monoclinic HfO2, (10-1) surface, outermost layer O, subsurface Hf, from the bulk band edges by DFT-r2SCAN → surface ionization energy 6.85 eV
BeCdSn2As4 (space group I-42m, No. 121), (001) surface, outermost layer a half-occupied layer of BeCd, subsurface 2 As, from the bulk band edges by DFT-HSE06 → surface ionization energy 5.45 eV
half-Heusler TiIrSb (space group F-43m, No. 216), (111) surface, outermost layer Ti, subsurface Ir, from the bulk band edges by DFT-r2SCAN → surface ionization energy 3.99 eV
GeF2 (space group Pnma, No. 62), (211) surface, outermost layer a half-occupied layer of F, subsurface F, a half-occupied layer of Ge, a half-occupied layer of F and F, from the bulk band edges by r2SCAN+rVV10 → surface ionization energy 7.70 eV
Ga2TeSe, two-dimensional structure, bilayer, one layer rotated by 180°, Se directly above Te by PBEsol+D3(BJ) (remark: doubtful) → ionization energy 4.68 eV
BiGaO3 (space group Pmc2_1, No. 26), (010) surface, d_slab = 5.9 Å by DFT-HSE06 → surface ionization energy 5.84 eV
LaYV2O8 (space group I-4m2, No. 119), (101) surface, outermost layer La, subsurface 2 O, from the bulk band edges by DFT-HSE06 → surface ionization energy 5.94 eV
double perovskite Ba2MgWO6 (space group Fm-3m), (110) surface by DFT-PBEsol → surface ionization energy 5.63 eV
Ba2Si5N8 (space group Pmn21), (100) surface, ending in half a plane of Si2N4 over Ba2Si3N4, from the bulk band edges by DFT-HSE06 → surface ionization energy 5.73 eV
Cs6BaBr8 (space group R-3, No. 148), (0001) surface by r2SCAN+rVV10 → surface ionization energy 5.71 eV
HfTi2Ni4Sb4 (space group I-42m, No. 121), (001) surface, outermost layer HfSb2, subsurface 2 Ni, from the bulk band edges by DFT-r2SCAN → surface ionization energy 4.75 eV
Ag2GeS2Te (space group Imm2, No. 44), (010) surface, d_slab = 11.9 Å by r2SCAN+D3(BJ) → surface ionization energy 5.11 eV
RbK2Ag3Sb2 (space group R-3m), (0001) surface by r2SCAN+rVV10 → surface ionization energy 2.98 eV
Al2GeO5 (space group Cmcm, No. 63), (100) surface, outermost layer Al2GeO5, subsurface Al2GeO5, from the bulk band edges by DFT-r2SCAN → surface ionization energy 7.25 eV
SrZnSb2 (space group I4/mmm, No. 139), (100) surface, d_slab = 8.7 Å by DFT-HSE06 → surface ionization energy 3.91 eV
6H-Ba3YRu2O9, (10-10) surface, outermost layer a half-occupied layer of Ba2Y2, subsurface O, from the bulk band edges by DFT-r2SCAN → surface ionization energy 2.30 eV
BaGa2O3S (space group Imm2, No. 44), (110) surface, outermost layer S, subsurface GaO, from the bulk band edges by DFT-r2SCAN → surface ionization energy 6.95 eV
WMo3Se8 (space group P-6m2, No. 187), (0001) surface, outermost layer Se, subsurface Mo, Se, Se, Mo, Se, Se and Mo, from the bulk band edges by r2SCAN+rVV10 → surface ionization energy 5.15 eV
BaCaCoN2 (space group C2/m, No. 12), (001) surface, outermost layer Ba, subsurface N, from the bulk band edges by DFT-r2SCAN (remark: The ionisation energy lies outside the usual range, so it may be wrong) → surface ionization energy 1.73 eV
AgPtTeO6 (space group C2/c), (112) surface, ending in 2 O over 2 O and PtTe, from the bulk band edges by DFT-r2SCAN → surface ionization energy 6.64 eV
YCu7O12 (space group Im-3, No. 204), (110) surface, outermost layer a half-occupied layer of O, subsurface 2 O and O, from the bulk band edges by DFT-r2SCAN → surface ionization energy 6.58 eV
NaCrSe2 (space group R3m), (11-20) surface, 7.4 Å film by r2SCAN+rVV10 → surface ionization energy 4.65 eV
Ba3WO6 (space group C2/m, No. 12), (010) surface, d_slab = 12.1 Å by MS-PBEl → surface ionization energy 4.54 eV
Tl3In2I5 (space group C2/m, No. 12), (100) surface, d_slab = 14.0 Å by DFT-r2SCAN (remark: doubtful: the cells may differ in a second way, such as a distortion that only some of them made, so their differences needn't come from the stated change) → surface ionization energy 5.51 eV